[DFT (r2SCAN)] Ir4Fe3W2 (C2/m): volume = 14 Å³ per atom
[r2SCAN+D4] NbTaO2I4 (P1): volume = 27 Å³ per atom
[DFT (r2SCAN)] InRhSc4 (F-43m): volume = 22 Å³ per atom
[DFT-PBEsol] FeIr2Co (Pmmn): volume = 12 Å³ per atom
[DFT (r2SCAN)] Cs2NaTlF6 (Fm-3m): volume = 18 Å³ per atom
[DFT (r2SCAN)] IrPd2Al2 (Cmmm): volume = 14 Å³ per atom
[r2SCAN+U] MoMn2F7 (C2221): volume = 13 Å³ per atom
[hybrid DFT (HSE06)] Cr2LaSiGeC (P4mm): volume = 16 Å³ per atom
[DFT-PBEsol] ZrHf3Y4Sb4 (C2/m): volume = 24 Å³ per atom
[r2SCAN+rVV10] SnCaN2 (R-3m): volume = 13 Å³ per atom
[r2SCAN+U] VMgBaF7 (P21/c): volume = 13 Å³ per atom
[DFT (r2SCAN)] AuPd5Sb (P4/mmm): volume = 17 Å³ per atom
[r2SCAN+rVV10] Ga3Sm2Ge (Pmm2): volume = 21 Å³ per atom
[DFT (r2SCAN)] Hf2Gd2O7 (C2/m): volume = 17 Å³ per atom
[DFT (r2SCAN)] LiPdAg6 (Fm-3m): volume = 17 Å³ per atom
[PET-MAD-S 1.6 (machine-learned potential)] In4AgAu (P4/mmm): volume = 24 Å³ per atom